Simulation summary

r²SCAN+rVV10 and r²SCAN run on Sr₃LaP₃ (P2₁3) finished: ⟨ħω_LO⟩ = 32 meV
r²SCAN run on ordered ZnSe₀.₅S₀.₅ (R3m) finished: ⟨ħω_LO⟩ = 36 meV
r²SCAN run on MgAs₂ (I4₁22) finished: ⟨ħω_LO⟩ = 26 meV
r²SCAN run on CaCu₂O₂ (I4₁/amd) finished: ⟨ħω_LO⟩ = 34 meV
r²SCAN+rVV10 and r²SCAN run on orthorhombic antimony selenide (Pnma) finished: ⟨ħω_LO⟩ = 18 meV